Task: estimate the PET-OMat-S (machine-learned potential) result for HfSn$_{3}$O$_{8}$ (I$\bar{4}$2m) (remark: doubtful: the cell and its end members may not have kept one structure).
Answer: mixing energy relative to HfO$_{2}$ and SnO$_{2}$ in the P42/nmc structure -4.237 meV atom⁻¹

Q: What does HSE12 give for C15 ZrCo$_{2}$ (Fd$\bar{3}$m) (+1.5% biaxial strain in the (001) plane, other dimensions held)?
A: The calculated band gap is 0.0 eV.